compound & space group & experiment & method & remark & result \\
\hline
C$_{22}$H$_{24}$La$_{2}$O$_{16}$ & No. 2 & - & r2SCAN+rVV10 & - & energy above hull 113 meV/atom; cohesive energy 5.21 eV/atom; density 2.07 g/cm³ \\
K2Ni(SeO4)2·6H2O & P21/c & - & r2SCAN+U & - & energy above hull 0.0 meV/atom; density 2.60 g/cm³ \\
Mg$_{2}$AsPO$_{7}$ & No. 8 & - & r2SCAN & - & energy above hull 7 meV/atom; cohesive energy 5.09 eV/atom; density 3.59 g/cm³ \\
Lu(TeO$_{3}$)Br & No. 62 & - & r2SCAN & - & energy above hull 0.0 meV/atom; cohesive energy 4.95 eV/atom; density 6.09 g/cm³; formation energy with spin-orbit coupling -2.196 eV/atom \\
Ag$_{3}$MgF$_{6}$ & No. 14 & - & r2SCAN & - & energy above hull 28 meV/atom; cohesive energy 3.55 eV/atom; density 5.75 g/cm³ \\
Bi$_{3}$GaO$_{6}$ & No. 14 & - & r2SCAN & - & energy above hull 116 meV/atom; cohesive energy 4.05 eV/atom; density 9.49 g/cm³; formation energy with spin-orbit coupling -1.237 eV/atom \\
Na2Cu(NO3)4 & P21/c & - & r2SCAN+U & - & energy above hull 0.0 meV/atom; density 2.47 g/cm³ \\
NaTlNpCl$_{6}$ & No. 163 & - & r2SCAN+rVV10 & - & energy above hull 19 meV/atom; cohesive energy 3.79 eV/atom; density 4.01 g/cm³; formation energy with spin-orbit coupling -1.959 eV/atom \\
Fe$_{3}$(SO$_{4}$)$_{4}$·14H$_{2}$O & No. 2 & density = 2.173 g/cm³ (roemerite, single crystal, X-ray density) & r2SCAN+U+rVV10 & - & energy above hull 2 meV/atom; density 2.28 g/cm³ \\
Na$_{5}$Zr$_{2}$F$_{13}$ & No. 12 & - & r2SCAN & - & energy above hull 0.0 meV/atom; cohesive energy 5.00 eV/atom; density 3.42 g/cm³ \\
Sr$_{2}$LaAgSe$_{4}$ & No. 10 & - & r2SCAN+rVV10 & - & energy above hull 89 meV/atom; cohesive energy 4.63 eV/atom; density 5.40 g/cm³ \\
K2CuF4 & Cmce & K2CuF4 (tetragonal): density = 3.31 g/cm³ (298 K, X-ray density) & r2SCAN+U & - & energy above hull 0.0 meV/atom; density 3.34 g/cm³ \\
C14H10Br2N2 & P21/c & - & r2SCAN+rVV10 & - & energy above hull 359 meV/atom; cohesive energy 5.06 eV/atom; density 1.99 g/cm³ \\
CaB$_{2}$S$_{3}$O$_{13}$ & No. 11 & - & r2SCAN & - & energy above hull 0.0 meV/atom; cohesive energy 5.13 eV/atom; density 2.83 g/cm³ \\
Rb$_{2}$Cu$_{2}$HfTe$_{4}$ & No. 21 & - & r2SCAN+rVV10 & - & energy above hull 0.0 meV/atom; cohesive energy 3.81 eV/atom; density 5.87 g/cm³; formation energy with spin-orbit coupling -0.845 eV/atom \\
C16H14O4S & P-1 & - & r2SCAN+rVV10 & - & energy above hull 212 meV/atom; cohesive energy 5.08 eV/atom; density 1.43 g/cm³ \\
FrMnMo$_{2}$O$_{8}$ & No. 12 & - & r2SCAN+U & - & energy above hull 3 meV/atom; density 4.19 g/cm³; formation energy with spin-orbit coupling -2.037 eV/atom \\
NaBaNbSe4 & P21/m & - & r2SCAN+rVV10 & - & energy above hull 17 meV/atom; cohesive energy 4.41 eV/atom; density 4.51 g/cm³ \\
CuZnGaSe$_{3}$ & No. 8 & - & r2SCAN & - & energy above hull 15 meV/atom; cohesive energy 3.28 eV/atom; density 5.44 g/cm³ \\
La9In5S21 & R3 & - & r2SCAN & - & energy above hull 4 meV/atom; cohesive energy 5.03 eV/atom; density 4.78 g/cm³ \\
RbLiRuF$_{6}$ & No. 149 & - & r2SCAN & - & energy above hull 28 meV/atom; cohesive energy 4.10 eV/atom; density 3.47 g/cm³ \\
Ca3Pb5Br16 & Cm & - & r2SCAN+rVV10 & - & energy above hull 34 meV/atom; cohesive energy 3.40 eV/atom; density 4.73 g/cm³; formation energy with spin-orbit coupling -1.427 eV/atom \\
Ca2PaNpO8 & P2/m & - & r2SCAN & - & energy above hull 64 meV/atom; cohesive energy 6.44 eV/atom; density 7.29 g/cm³; formation energy with spin-orbit coupling -3.340 eV/atom \\
C$_{18}$H$_{10}$N$_{2}$O$_{2}$S$_{2}$ & No. 9 & - & r2SCAN+rVV10 & - & energy above hull 210 meV/atom; cohesive energy 5.48 eV/atom; density 1.69 g/cm³ \\
C$_{14}$H$_{12}$Cl$_{2}$CuN$_{4}$S$_{2}$ & No. 4 & - & r2SCAN+rVV10 & - & energy above hull 211 meV/atom; cohesive energy 4.91 eV/atom; density 1.90 g/cm³ \\
Rb2NaLiSe2 & Ibam & - & r2SCAN+rVV10 & - & energy above hull 10 meV/atom; cohesive energy 2.98 eV/atom; density 3.52 g/cm³ \\
thallium hexafluorophosphate & No. 166 & TlPF6 (phase not stated): density = 4.6 g/cm³ (298 K) & r2SCAN & - & energy above hull 0.0 meV/atom; cohesive energy 4.05 eV/atom; density 4.85 g/cm³; formation energy with spin-orbit coupling -2.679 eV/atom \\
Bi$_{2}$ZnZrO$_{6}$ & No. 146 & - & r2SCAN & - & energy above hull 74 meV/atom; cohesive energy 4.89 eV/atom; density 8.06 g/cm³; formation energy with spin-orbit coupling -1.924 eV/atom \\
AlVTe$_{2}$O$_{8}$ & No. 14 & - & r2SCAN+rVV10 & - & energy above hull 1 meV/atom; cohesive energy 5.06 eV/atom; density 5.04 g/cm³; formation energy with spin-orbit coupling -2.010 eV/atom \\
NaCaAs & No. 216 & - & r2SCAN+rVV10 & - & energy above hull 8 meV/atom; cohesive energy 3.18 eV/atom; density 2.80 g/cm³ \\
orthorhombic Tl₂ErF₅ & Immm & - & r2SCAN & 4f levels left out & energy above hull 48 meV/atom; density 6.97 g/cm³; formation energy with spin-orbit coupling -3.135 eV/atom \\
TmBiCl$_{6}$ & No. 5 & - & r2SCAN+rVV10 & 4f levels left out & energy above hull 12 meV/atom; density 4.11 g/cm³; formation energy with spin-orbit coupling -1.899 eV/atom \\